DFT results

Within r2SCAN+rVV10, AgHBr in Fmmm, orthorhombic is found to have a unit-cell volume (Z = 8) of 517.4 Å³.